MgMn(SeO4)2 in I-4m2 | r2SCAN+U | vibrational free energy (50 K): 71 meV/atom | vibrational free energy (100 K): 69 meV/atom | vibrational free energy (200 K): 59 meV/atom | vibrational free energy (298 K): 41 meV/atom | vibrational free energy (600 K): -48 meV/atom | vibrational free energy (1000 K): -221 meV/atom
Mg3MnTe4 in P-4m2 | r2SCAN+rVV10 | vibrational free energy (50 K): 27 meV/atom | vibrational free energy (100 K): 20 meV/atom | vibrational free energy (200 K): -4 meV/atom | vibrational free energy (298 K): -40 meV/atom | vibrational free energy (600 K): -192 meV/atom | vibrational free energy (1000 K): -454 meV/atom
OSTh in No. 129 | r2SCAN | vibrational free energy (50 K): 45 meV/atom | vibrational free energy (100 K): 43 meV/atom | vibrational free energy (200 K): 29 meV/atom | vibrational free energy (298 K): 6 meV/atom | vibrational free energy (600 K): -104 meV/atom | vibrational free energy (1000 K): -309 meV/atom
Ca3Hf2N6Zr in No. 12 | r2SCAN | vibrational free energy (50 K): 62 meV/atom | vibrational free energy (100 K): 61 meV/atom | vibrational free energy (200 K): 52 meV/atom | vibrational free energy (298 K): 36 meV/atom | vibrational free energy (600 K): -51 meV/atom | vibrational free energy (1000 K): -222 meV/atom
Na3LiPb2O6 in C2/m | r2SCAN | vibrational free energy (50 K): 52 meV/atom | vibrational free energy (100 K): 50 meV/atom | vibrational free energy (200 K): 39 meV/atom | vibrational free energy (298 K): 19 meV/atom | vibrational free energy (600 K): -82 meV/atom | vibrational free energy (1000 K): -272 meV/atom
Ba2MgP2 in No. 36 | r2SCAN+rVV10 | vibrational free energy (50 K): 30 meV/atom | vibrational free energy (100 K): 25 meV/atom | vibrational free energy (200 K): 4 meV/atom | vibrational free energy (298 K): -27 meV/atom | vibrational free energy (600 K): -167 meV/atom | vibrational free energy (1000 K): -412 meV/atom
Ba3O6PtZn in No. 167 | r2SCAN | vibrational free energy (50 K): 49 meV/atom | vibrational free energy (100 K): 46 meV/atom | vibrational free energy (200 K): 31 meV/atom | vibrational free energy (298 K): 8 meV/atom | vibrational free energy (600 K): -104 meV/atom | vibrational free energy (1000 K): -309 meV/atom
B2CaO6Zr in No. 148 | r2SCAN | vibrational free energy (50 K): 96 meV/atom | vibrational free energy (100 K): 95 meV/atom | vibrational free energy (200 K): 88 meV/atom | vibrational free energy (298 K): 75 meV/atom | vibrational free energy (600 K): 4 meV/atom | vibrational free energy (1000 K): -140 meV/atom
Nd4MnOSe6 in P63mc | r2SCAN | vibrational free energy (50 K): 26 meV/atom | vibrational free energy (100 K): 20 meV/atom | vibrational free energy (200 K): -4 meV/atom | vibrational free energy (298 K): -39 meV/atom | vibrational free energy (600 K): -190 meV/atom | vibrational free energy (1000 K): -450 meV/atom
Pd2Si2Y in No. 139 | r2SCAN | vibrational free energy (50 K): 36 meV/atom | vibrational free energy (100 K): 33 meV/atom | vibrational free energy (200 K): 16 meV/atom | vibrational free energy (298 K): -11 meV/atom | vibrational free energy (600 K): -136 meV/atom | vibrational free energy (1000 K): -360 meV/atom
La5V2O12 in C2 | r2SCAN+U | vibrational free energy (50 K): 58 meV/atom | vibrational free energy (100 K): 56 meV/atom | vibrational free energy (200 K): 45 meV/atom | vibrational free energy (298 K): 27 meV/atom | vibrational free energy (600 K): -69 meV/atom | vibrational free energy (1000 K): -251 meV/atom
Tl3Tm in No. 221 | r2SCAN | vibrational free energy (50 K): 9 meV/atom | vibrational free energy (100 K): -3 meV/atom | vibrational free energy (200 K): -43 meV/atom | vibrational free energy (298 K): -95 meV/atom | vibrational free energy (600 K): -299 meV/atom | vibrational free energy (1000 K): -631 meV/atom
Cs4MnSe4 in No. 68 | r2SCAN+rVV10 | vibrational free energy (50 K): 14 meV/atom | vibrational free energy (100 K): 3 meV/atom | vibrational free energy (200 K): -33 meV/atom | vibrational free energy (298 K): -82 meV/atom | vibrational free energy (600 K): -274 meV/atom | vibrational free energy (1000 K): -590 meV/atom
CaIrSn2 in No. 63 | r2SCAN | vibrational free energy (50 K): 24 meV/atom | vibrational free energy (100 K): 19 meV/atom | vibrational free energy (200 K): -4 meV/atom | vibrational free energy (298 K): -39 meV/atom | vibrational free energy (600 K): -189 meV/atom | vibrational free energy (1000 K): -448 meV/atom
CuFO3Ta in No. 2 | r2SCAN | vibrational free energy (50 K): 65 meV/atom | vibrational free energy (100 K): 63 meV/atom | vibrational free energy (200 K): 53 meV/atom | vibrational free energy (298 K): 35 meV/atom | vibrational free energy (600 K): -56 meV/atom | vibrational free energy (1000 K): -232 meV/atom
FH4LiNO3P in No. 14 | r2SCAN+rVV10 | vibrational free energy (50 K): 177 meV/atom | vibrational free energy (100 K): 176 meV/atom | vibrational free energy (200 K): 170 meV/atom | vibrational free energy (298 K): 159 meV/atom | vibrational free energy (600 K): 100 meV/atom | vibrational free energy (1000 K): -19 meV/atom
CrKSe2 in No. 166 | r2SCAN | vibrational free energy (50 K): 29 meV/atom | vibrational free energy (100 K): 25 meV/atom | vibrational free energy (200 K): 5 meV/atom | vibrational free energy (298 K): -25 meV/atom | vibrational free energy (600 K): -162 meV/atom | vibrational free energy (1000 K): -403 meV/atom
open-framework Si (Si24) | r2SCAN | vibrational free energy (50 K): 61 meV/atom | vibrational free energy (100 K): 60 meV/atom | vibrational free energy (200 K): 52 meV/atom | vibrational free energy (298 K): 36 meV/atom | vibrational free energy (600 K): -50 meV/atom | vibrational free energy (1000 K): -221 meV/atom
B2H6 in No. 14 | r2SCAN+rVV10 | vibrational free energy (50 K): 218 meV/atom | vibrational free energy (100 K): 217 meV/atom | vibrational free energy (200 K): 210 meV/atom | vibrational free energy (298 K): 200 meV/atom | vibrational free energy (600 K): 153 meV/atom | vibrational free energy (1000 K): 55 meV/atom
FeMg30NiO32 in No. 123 | r2SCAN+U | vibrational free energy (50 K): 73 meV/atom | vibrational free energy (100 K): 73 meV/atom | vibrational free energy (200 K): 69 meV/atom | vibrational free energy (298 K): 58 meV/atom | vibrational free energy (600 K): -10 meV/atom | vibrational free energy (1000 K): -156 meV/atom
CsCl-type LaTl in No. 221 | r2SCAN | vibrational free energy (50 K): 9 meV/atom | vibrational free energy (100 K): -3 meV/atom | vibrational free energy (200 K): -43 meV/atom | vibrational free energy (298 K): -95 meV/atom | vibrational free energy (600 K): -301 meV/atom | vibrational free energy (1000 K): -634 meV/atom
Ba2N in No. 166 | r2SCAN+rVV10 | vibrational free energy (50 K): 23 meV/atom | vibrational free energy (100 K): 16 meV/atom | vibrational free energy (200 K): -11 meV/atom | vibrational free energy (298 K): -49 meV/atom | vibrational free energy (600 K): -209 meV/atom | vibrational free energy (1000 K): -482 meV/atom
Mg2Al3CrS8 in R-3m | r2SCAN | vibrational free energy (50 K): 50 meV/atom | vibrational free energy (100 K): 48 meV/atom | vibrational free energy (200 K): 38 meV/atom | vibrational free energy (298 K): 19 meV/atom | vibrational free energy (600 K): -79 meV/atom | vibrational free energy (1000 K): -266 meV/atom
KF·2H2O in No. 26 | r2SCAN+rVV10 | vibrational free energy (50 K): 182 meV/atom | vibrational free energy (100 K): 180 meV/atom | vibrational free energy (200 K): 170 meV/atom | vibrational free energy (298 K): 155 meV/atom | vibrational free energy (600 K): 79 meV/atom | vibrational free energy (1000 K): -64 meV/atom